- CaTa2B6 (Immm): DFT-r2SCAN total magnetization 0.00 μB per formula unit
- K<sub>5</sub>Cu<sub>4</sub>O<sub>7</sub>(O<sub>2</sub>) (P1): DFT-r2SCAN (remark: the magnetic order is undecided) total magnetization 1.00 μB per formula unit
- ilmenite-type LiAsO<sub>3</sub>: DFT-r2SCAN total magnetization 0.00 μB per formula unit
- ZnNi(CN)<sub>4</sub> (Pccm): DFT-r2SCAN total magnetization 0.00 μB per formula unit
- Ba<sub>4</sub>N<sub>7</sub> (P-1): r2SCAN+rVV10 total magnetization 0.00 μB per formula unit
- rutile PdF<sub>2</sub>: DFT-HSE06 total magnetization 0.00 μB per formula unit
- La2CuRhO6 (P21/c): DFT-r2SCAN total magnetization 2.0 μB per formula unit
- Ti<sub>28</sub>Au<sub>12</sub>Si<sub>2</sub>C<sub>21</sub> (P-1): DFT-r2SCAN total magnetization 0.00 μB per formula unit
- RhPdH<sub>2</sub> (R-3m): DFT-r2SCAN total magnetization 0.4 μB per formula unit
- PdAlTe<sub>4</sub> (P2/m): r2SCAN+rVV10 total magnetization 0.00 μB per formula unit
- C1 Fe1 Mg1 Ni2 (P4/mmm, No. 123): WC total magnetization 0.17 μB per formula unit
- Ba<sub>2</sub>AgPuO<sub>6</sub> (I4/m): DFT-r2SCAN total magnetization 0.00 μB per formula unit
- CuAg<sub>2</sub>Ni<sub>3</sub>O<sub>6</sub> (C2/m): DFT-PBEsol (remark: another spin order may be lower) total magnetization 2.18 μB per formula unit
- Ta<sub>2</sub>BeB<sub>6</sub> (P6mm): DFT-r2SCAN total magnetization 0.00 μB per formula unit
- Fe<sub>2</sub>As<sub>3</sub>Se (Pm): DFT-r2SCAN total magnetization 0.13 μB per formula unit
- SrRuO4 (P-6): DFT-r2SCAN total magnetization 0.00 μB per formula unit
- BaNbO2N (Pmc21): DFT-r2SCAN total magnetization 0.00 μB per formula unit
- Pd<sub>3</sub>InSi<sub>4</sub> (Pm): DFT-r2SCAN total magnetization 0.00 μB per formula unit
- W<sub>2</sub>MoVTe<sub>8</sub> (P3m1): r2SCAN+rVV10 (remark: another spin order may be lower) total magnetization 1.00 μB per formula unit
- CaMnAs2 (P21/m): DFT-r2SCAN total magnetization 0.00 μB per formula unit
- rock salt ThSe: DFT-r2SCAN total magnetization 0.00 μB per formula unit
- Ti<sub>6</sub>Al<sub>7</sub> (R-3m): DFT-PBEsol total magnetization 0.00 μB per formula unit
- Mg<sub>2</sub>Ni<sub>2</sub>Sn (P4/mbm): DFT-r2SCAN total magnetization 0.00 μB per formula unit
- CuPtO<sub>2</sub> (Pmna): r2SCAN+U total magnetization 0.00 μB per formula unit
- PbSe<sub>4</sub> (P1): r2SCAN+rVV10 total magnetization 0.00 μB per formula unit
- Pr<sub>3</sub>SbSe<sub>3</sub> (R3c): r2SCAN+rVV10 (remark: 4f moments left out) total magnetization 0.00 μB per formula unit
- CoNi3 (I4/mmm): DFT-HSE06 (remark: doubtful: it relaxed to a cell whose proportions differ from the given one's by over 8%) total magnetization 4.69 μB per formula unit
- Pd<sub>6</sub>Ag<sub>3</sub>Sn (C2/m): DFT-r2SCAN total magnetization 0.00 μB per formula unit
- YTh<sub>2</sub>S (R3m): DFT-r2SCAN total magnetization 0.00 μB per formula unit
- beta-SnSe: vdW-DF3-opt2 total magnetization 0.00 μB per formula unit
- CuMnP<sub>2</sub>O<sub>7</sub> (C2): r2SCAN+U total magnetization 0.00 μB per formula unit
- ErOCl (P6<sub>3</sub>mc): r2SCAN+rVV10 (remark: 4f moments left out) total magnetization 0.00 μB per formula unit